DFT results

InS (Pnnm), temperature: 600, bands: hse06, carriers: holes, doping: 19 / AMSET without the carriers' screening of phonons (r2SCAN's bands fitted to HSE06's, with spin-orbit coupling) / Seebeck coefficient with 10¹⁹ holes per cm³ at 600 K by AMSET 371 μV/K / peak power factor with holes at 600 K by AMSET 6.2 μW/(cm K²) / peak power factor with holes at 600 K by AMSET along the best axis 8.2 μW/(cm K²) / ratio of the best axis's peak power factor with holes at 600 K by AMSET to the worst axis's at that doping 2.5 / peak figure of merit with holes at 600 K for an assumed lattice 0.32